{"compound": "WAlSeS₃", "space_group": "Amm2", "method": "r2SCAN", "unit-cell volume [Å³]": 238.4, "number of formula units Z": 2}
{"compound": "RbNaGeAs₂", "space_group": "Ima2", "method": "PBE", "unit cell volume [Å³]": 661.2, "number of atoms in the cell": 20}